{"compound": "LaCuS2", "space_group": "R-3m", "method": "MACE-MPA-0 (machine-learned potential)", "conventional cell volume (hexagonal axes, Z = 3) [Å³]": 363.8}
{"compound": "Hf2ZrSiSe8", "space_group": "Cm, #8", "method": "MACE-MPA-0 (machine-learned potential)", "unit cell volume (Z = 2) [Å³]": 662.6}
{"compound": "Cd5S3Se2", "space_group": "R3m", "method": "DFT-PBEsol", "conventional cell volume (hexagonal axes) [Å³]": 784.1, "number of atoms in the cell": 30}
{"compound": "ZrPt7", "space_group": "Fm-3m, #225", "method": "GFN1-xTB (tight binding)", "unit cell volume [Å³]": 581.9, "number of atoms in the cell": 32, "volume per atom [Å³]": 18.18}
{"compound": "chalcopyrite BeGeN2", "method": "DFT (LDA)", "unit-cell volume [Å³]": 143.2, "number of formula units Z": 4}
{"compound": "TaWTi6C8", "space_group": "P2/m, #10", "method": "SevenNet-l3i5 (machine-learned potential)", "volume of the unit cell (Z = 1) [Å³]": 166.3}
{"compound": "Zn3ScS4", "space_group": "Cmmm, #65", "method": "DFT (r2SCAN)", "unit cell volume (Z = 2) [Å³]": 272.6, "volume per atom [Å³]": 17.04}
{"compound": "Ti4MnCu3", "space_group": "P4/mmm", "method": "DFT (LDA)", "remark": "doubtful", "cell volume V [Å³]": 105.5, "number of formula units Z": 1, "volume per atom [Å³]": 13.19}
{"compound": "BaPb2CdBr8", "space_group": "P2/m, #10", "method": "r2SCAN+rVV10", "cell volume (12 atoms) [Å³]": 426.7}
{"compound": "In", "space_group": "Fm-3m", "method": "DFT (r2SCAN)", "unit cell volume [Å³]": 104.8, "number of atoms in the cell": 4, "volume per atom [Å³]": 26.21}
{"compound": "Zr3Al", "space_group": "Pm-3m, #221", "method": "DFT (r2SCAN)", "unit cell volume [Å³]": 83.80, "number of formula units Z": 1}
{"compound": "Y4CuSe3", "space_group": "Cmmm, #65", "method": "DFT (r2SCAN)", "cell volume (Z = 2) [Å³]": 383.0, "volume per atom [Å³]": 23.94}
{"compound": "Li2NaNbSe4", "space_group": "I-42m, #121", "method": "DFT (r2SCAN)", "remark": "doubtful: it relaxed to a cell whose proportions differ from the given one's by over 8%", "volume of the unit cell [Å³]": 401.6, "number of atoms in the cell": 16, "volume per atom [Å³]": 25.10}
{"compound": "TaW2MoSe8", "space_group": "P-6m2, #187", "method": "PBE+D3(BJ)", "unit cell volume [Å³]": 242.4, "number of formula units Z": 1}
{"compound": "HfSeS2", "space_group": "Pm, #6", "method": "HSE06+D3", "unit cell volume (Z = 2) [Å³]": 164.2}
{"compound": "MgSi", "space_group": "P21/m", "method": "DFT-PBEsol", "unit cell volume (Z = 6) [Å³]": 224.8}
{"compound": "WRu", "space_group": "Cmmm, #65", "method": "r2SCAN-L", "unit cell volume (8 atoms) [Å³]": 120.2, "volume per atom [Å³]": 15.03}
{"compound": "EuCuGe3", "space_group": "I4mm, #107", "method": "DFT-PBEsol", "unit-cell volume [Å³]": 187.7, "number of formula units Z": 2, "volume per atom [Å³]": 18.77}
{"compound": "FeRe2CSn", "space_group": "P4/mmm", "method": "DFT-PBE", "remark": "not the ground state", "cell volume (5 atoms) [Å³]": 67.72}
{"compound": "Al2AsSb", "space_group": "R3m", "method": "MACE-MPA-0 (machine-learned potential)", "unit cell volume (hexagonal axes) [Å³]": 316.2, "number of formula units Z": 3}
{"compound": "ordered Mg0.8Cd0.2O", "space_group": "Immm, #71", "method": "DFT (LDA)", "unit cell volume (20 atoms) [Å³]": 197.1}
{"compound": "KNbO3", "space_group": "P4mm", "method": "PET-MAD-S 1.6 (machine-learned potential)", "unit cell volume (5 atoms) [Å³]": 65.32}
{"compound": "AlB2-type MnB2", "space_group": "P6/mmm, #191", "method": "optB88-vdW", "cell volume V (3 atoms) [Å³]": 23.19, "volume per atom [Å³]": 7.730}
{"compound": "U3PuN4", "space_group": "Cmmm, #65", "method": "DFT (r2SCAN)", "cell volume (Z = 2) [Å³]": 238.2}
{"compound": "Pb4SeS2Te", "space_group": "Cmmm, #65", "method": "DFT (LDA)", "cell volume V [Å³]": 433.4, "number of atoms in the cell": 16}
{"compound": "SrCrFeP2", "space_group": "I-4m2, #119", "method": "DFT-PBEsol", "volume of the unit cell [Å³]": 165.5, "number of atoms in the cell": 10}
{"compound": "CrZn", "space_group": "Pm-3m, #221", "method": "r2SCAN-L", "conventional cell volume [Å³]": 28.79, "number of atoms in the cell": 2}
{"compound": "BaVO2N", "space_group": "P4mm", "method": "r2SCAN+rVV10", "conventional cell volume [Å³]": 66.25, "number of formula units Z": 1}
{"compound": "Mg2HgZnS4", "space_group": "I-42m, #121", "method": "MACE-MPA-0 (machine-learned potential)", "unit cell volume [Å³]": 372.3, "number of formula units Z": 2}
{"compound": "Pb2SBr2", "space_group": "Cmcm", "method": "r2SCAN+rVV10", "cell volume [Å³]": 619.9, "number of formula units Z": 4}
{"compound": "TiSnO4", "space_group": "I-4m2", "method": "DFT-PBEsol", "volume of the conventional unit cell [Å³]": 152.2, "number of atoms in the cell": 12, "volume per atom [Å³]": 12.68}
{"compound": "ZrC", "space_group": "R-3m, #166", "method": "DFT-PBEsol", "unit cell volume (hexagonal axes) [Å³]": 197.3, "number of formula units Z": 6}